Calculated properties

Task: estimate the PBEsol result for Co3Mo2Si (space group #194).
Answer: formation energy -0.37 eV/atom

Q: What does HSE06 give for a configurationally random alloy of Cr0.25Si0.75Se2 (space group #14)?
A: The calculated band gap is 0.74 eV.

Q: What does PBEsol give for GaNi6Co (space group #187)?
A: The shear modulus is 94 GPa and the Young's modulus is 246 GPa.

Q: What does r2SCAN+rVV10 shifted to the HSE06 gap give for C5H12ClNO (space group P21/c)?
A: The refractive index at 589 nm (at 11° from a) is 1.62, the refractive index at 589 nm (at 18° from c) is 1.64 and the refractive index at 589 nm (along b) is 1.65.